Formula; Method; γ_surf [J m⁻²]
6H-A phase of Ba3NiSb2O9 (11-20); r²SCAN; 0.96